According to r2SCAN, YSc2Ni4Si4 in Immm has an interband ε2 (3 eV) of 15 and an interband ε2 (5 eV) of 8.7. At the r2SCAN level, Cu4AgAu in F-43m shows an interband ε2 (0.5 eV) of 98, an interband ε2 (0.75 eV) of 51, an interband ε2 (1 eV) of 33, an interband ε2 (1.25 eV) of 24, an interband ε2 (1.5 eV) of 14 and an interband ε2 (2 eV) of 15. According to r2SCAN, ErAsSe in #62 has an interband ε2 (3 eV) of 5.9 and an interband ε2 (5 eV) of 10. At the r2SCAN level, Co7Ni2 in P-31m shows an interband ε2 (3 eV) of 19 and an interband ε2 (5 eV) of 4.0. According to r2SCAN, Ta₃Pt₄ in #139 has an interband ε2 (3 eV) of 23 and an interband ε2 (5 eV) of 15. At the r2SCAN level, ZrTiSbP in P-3m1 shows an interband ε2 (0.5 eV) of 58, an interband ε2 (0.75 eV) of 42, an interband ε2 (1 eV) of 35, an interband ε2 (1.25 eV) of 27, an interband ε2 (1.5 eV) of 21 and an interband ε2 (2 eV) of 17. According to r2SCAN, Hf₃NbPd₂ in #123 has an interband ε2 (3 eV) of 9.9 and an interband ε2 (5 eV) of 11. At the r2SCAN level, Ti5Sb in P-62m shows an interband ε2 (3 eV) of 16 and an interband ε2 (5 eV) of 6.6. At the r2SCAN level, BaCa2LaAu in P4/mmm shows an interband ε2 (0.5 eV) of 48, an interband ε2 (0.75 eV) of 31, an interband ε2 (1 eV) of 28, an interband ε2 (1.25 eV) of 22, an interband ε2 (1.5 eV) of 17 and an interband ε2 (2 eV) of 11. According to r2SCAN, YTiGe in #139 has an interband ε2 (3 eV) of 11 and an interband ε2 (5 eV) of 8.5. According to r2SCAN, MgRhPt2B in P4/mmm has an interband ε2 (3 eV) of 10 and an interband ε2 (5 eV) of 5.7. According to r2SCAN, SmPdSn in #62 has an interband ε2 (0.5 eV) of 33, an interband ε2 (0.75 eV) of 20, an interband ε2 (1 eV) of 19, an interband ε2 (1.25 eV) of 22, an interband ε2 (1.5 eV) of 18 and an interband ε2 (2 eV) of 12. At the r2SCAN+rVV10 level, ZrTe₂ in #166 shows an interband ε2 (0.5 eV) of 0.06, an interband ε2 (0.75 eV) of 1.3, an interband ε2 (1 eV) of 10, an interband ε2 (1.25 eV) of 29, an interband ε2 (1.5 eV) of 25 and an interband ε2 (2 eV) of 5.6. According to r2SCAN, Mg₂Pd₃Au₄ in #12 has an interband ε2 (0.5 eV) of 91, an interband ε2 (0.75 eV) of 43, an interband ε2 (1 eV) of 26, an interband ε2 (1.25 eV) of 17, an interband ε2 (1.5 eV) of 14 and an interband ε2 (2 eV) of 13. At the r2SCAN level, YTa₂Ga₄ in #139 shows an interband ε2 (0.5 eV) of 30, an interband ε2 (0.75 eV) of 32, an interband ε2 (1 eV) of 33, an interband ε2 (1.25 eV) of 25, an interband ε2 (1.5 eV) of 19 and an interband ε2 (2 eV) of 18. According to r2SCAN, SrRhSn in #12 has an interband ε2 (0.5 eV) of 33, an interband ε2 (0.75 eV) of 26, an interband ε2 (1 eV) of 22, an interband ε2 (1.25 eV) of 22, an interband ε2 (1.5 eV) of 19 and an interband ε2 (2 eV) of 16. At the r2SCAN+rVV10 level, H₂Te in #11 shows an interband ε2 (3 eV) of 0.60 and an interband ε2 (5 eV) of 0.52. At the r2SCAN level, Ti₄GaPN₂ in #187 shows an interband ε2 (3 eV) of 13 and an interband ε2 (5 eV) of 9.5. At the r2SCAN level, Ba₂Ir₂In₃Sn in #8 shows an interband ε2 (0.5 eV) of 52, an interband ε2 (0.75 eV) of 43, an interband ε2 (1 eV) of 32, an interband ε2 (1.25 eV) of 24, an interband ε2 (1.5 eV) of 21 and an interband ε2 (2 eV) of 12. At the r2SCAN level, BaPtAl3 in I4mm shows an interband ε2 (0.5 eV) of 41, an interband ε2 (0.75 eV) of 41, an interband ε2 (1 eV) of 50, an interband ε2 (1.25 eV) of 34, an interband ε2 (1.5 eV) of 23 and an interband ε2 (2 eV) of 14. At the r2SCAN level, Sr₃Zn₃Ga₈ in #71 shows an interband ε2 (0.5 eV) of 90, an interband ε2 (0.75 eV) of 45, an interband ε2 (1 eV) of 34, an interband ε2 (1.25 eV) of 39, an interband ε2 (1.5 eV) of 33 and an interband ε2 (2 eV) of 29. According to r2SCAN, RhIr₂Zn in #12 has an interband ε2 (3 eV) of 17 and an interband ε2 (5 eV) of 6.5. According to r2SCAN, Zr₃Cu₂ in #139 has an interband ε2 (3 eV) of 16 and an interband ε2 (5 eV) of 9.4. According to r2SCAN, Ba₃Au₂Ga₄ in #12 has an interband ε2 (3 eV) of 6.6 and an interband ε2 (5 eV) of 6.5. At the r2SCAN level, Sc₄PdAu₃ in #47 shows an interband ε2 (3 eV) of 6.6 and an interband ε2 (5 eV) of 8.8. At the r2SCAN level, NiPtGe₂ in #31 shows an interband ε2 (0.5 eV) of 54, an interband ε2 (0.75 eV) of 32, an interband ε2 (1 eV) of 20, an interband ε2 (1.25 eV) of 21, an interband ε2 (1.5 eV) of 22 and an interband ε2 (2 eV) of 22. At the r2SCAN level, SmMo₆S₈ in #148 shows an interband ε2 (3 eV) of 14 and an interband ε2 (5 eV) of 12. According to r2SCAN, SrNi₂In in #166 has an interband ε2 (3 eV) of 6.8 and an interband ε2 (5 eV) of 3.2. At the r2SCAN level, CoNi₆Rh in #123 shows an interband ε2 (3 eV) of 13 and an interband ε2 (5 eV) of 4.4. According to r2SCAN, TaWC in #156 has an interband ε2 (0.5 eV) of 14, an interband ε2 (0.75 eV) of 17, an interband ε2 (1 eV) of 28, an interband ε2 (1.25 eV) of 30, an interband ε2 (1.5 eV) of 32 and an interband ε2 (2 eV) of 21. According to r2SCAN, Sc₃ZrNi₄ in #166 has an interband ε2 (0.5 eV) of 34, an interband ε2 (0.75 eV) of 17, an interband ε2 (1 eV) of 17, an interband ε2 (1.25 eV) of 13, an interband ε2 (1.5 eV) of 8.3 and an interband ε2 (2 eV) of 8.2. At the r2SCAN level, Y₂Sn₅ in #59 shows an interband ε2 (3 eV) of 15 and an interband ε2 (5 eV) of 7.0.